Simulation summary

[rSCAN] ordered Sc0.5Al0.5N [P4/mmm]: volume of the unit cell = 40.01 Å³, number of atoms in the cell = 4
[DFT-HSE06] Pt10FeNi intermetallic [P2/m] (remark: not the ground state; doubtful): cell volume = 180.4 Å³, number of atoms in the cell = 12, volume per atom = 15.04 Å³
[r2SCAN+D3(BJ)-ATM] A15 Ti3Ir: volume of the unit cell (8 atoms) = 123.5 Å³
[PBE+D3(BJ)] 24H-CdI2 [P3m1]: unit-cell volume (36 atoms) = 1275 Å³
[DFT-PBEsol] SrSe3 (strontium selenide) [Pc]: volume of the unit cell (Z = 2) = 218.6 Å³
[DFT-PBEsol] VZrCN [P3m1]: cell volume = 42.40 Å³, number of formula units Z = 1, volume per atom = 10.60 Å³
[DFT-r2SCAN] HfCuZn4 intermetallic [P6/mmm]: volume of the conventional unit cell (6 atoms) = 88.91 Å³
[DFT-r2SCAN] Au6Sn2Bi3Sb [Amm2]: unit cell volume (Z = 2) = 586.2 Å³, volume per atom = 24.43 Å³
[DFT-PBEsol] ordered CdS0.2Se0.2Te0.6 [R3m]: cell volume (hexagonal axes, 30 atoms) = 927.8 Å³
[r2SCAN+D3(BJ)] K2SiP2 [Ibam]: volume of the unit cell = 528.0 Å³, number of formula units Z = 4
[DFT-r2SCAN] defect chalcopyrite zinc aluminum selenide: unit cell volume (14 atoms) = 338.1 Å³
[PBE+D3(BJ)] ordered TaWS2.5Te1.5 [Cm]: unit cell volume (24 atoms) = 489.2 Å³, volume per atom = 20.39 Å³
[DFT-r2SCAN] CaBiPO6 [P312]: conventional cell volume = 111.6 Å³, number of formula units Z = 1
[r2SCAN+D4] Bi3TeS2 [P-3m1]: cell volume = 361.4 Å³, number of atoms in the cell = 12
[DFT-r2SCAN] MgBeF4 (magnesium beryllium fluoride) [Cmcm]: unit cell volume (24 atoms) = 269.3 Å³
[HISS] Mg4HfZrPb2 intermetallic [P4/mmm]: volume of the unit cell = 173.6 Å³, number of formula units Z = 1
[DFT-r2SCAN] Rh4SiAs3 [Pm]: volume of the conventional unit cell = 121.0 Å³, number of atoms in the cell = 8, volume per atom = 15.13 Å³
[DFT-PBEsol] strontium thioaluminate [I422]: volume of the conventional unit cell (14 atoms) = 318.0 Å³, volume per atom = 22.71 Å³
[DFT-PBE] KBa3Ru2O9 (potassium barium ruthenium oxide) [P6_3/mmc]: conventional cell volume = 510.8 Å³, number of atoms in the cell = 30
[DFT-r2SCAN] NaLa2RuO6 [C2/m] (remark: not the ground state): cell volume V (Z = 2) = 264.1 Å³
[PBE+U] Sb2Ti2V2O11 [C2/m]: unit cell volume = 416.8 Å³, number of atoms in the cell = 34
[EAM (force field)] Co9Cu intermetallic [Amm2]: cell volume = 223.8 Å³, number of formula units Z = 2
[DFT-r2SCAN] EuYAl2O6 (europium yttrium aluminum oxide) [Pmn2_1]: unit cell volume = 205.8 Å³, number of formula units Z = 2
[DFT-r2SCAN] Ruddlesden-Popper Sr2SnO4 [I4/mmm]: unit cell volume = 207.8 Å³, number of atoms in the cell = 14
[DFT-PBEsol] CaCd2Sb2 (calcium cadmium antimonide) [P-3m1]: unit-cell volume = 139.6 Å³, number of formula units Z = 1, volume per atom = 27.91 Å³
[DFT-r2SCAN] diamond-cubic Ge [Fd-3m]: unit cell volume = 183.4 Å³, number of atoms in the cell = 8
[DFT-PBE] Ta6PtPd intermetallic [P4/mmm]: volume of the unit cell (8 atoms) = 139.1 Å³, volume per atom = 17.39 Å³
[PET-OMat-S (machine-learned potential)] SrPbCu2P2 (strontium lead copper phosphide) [P-3m1]: cell volume V = 123.7 Å³, number of formula units Z = 1
[DFT-PBEsol] YFeCuGe2 (yttrium iron copper germanide) [P2_1/m]: unit cell volume = 159.6 Å³, number of atoms in the cell = 10
[DFT-PBE] WMoRu6 intermetallic [P-6m2]: conventional cell volume = 114.2 Å³, number of formula units Z = 1
[SevenNet-l3i5 (machine-learned potential)] Pb2SrInO6 (lead strontium indium oxide) [Fm-3m]: conventional cell volume (40 atoms) = 684.0 Å³
[DFT-PBEsol] Ga4BP4Sb [R3m]: volume of the unit cell (hexagonal axes, 30 atoms) = 594.6 Å³